First-principles data

At the r²SCAN level, MnBaS₂ in #62 shows a volume of the unit cell of 406.4 Å³, a number of atoms in the cell of 16 and a volume per atom of 25.40 Å³.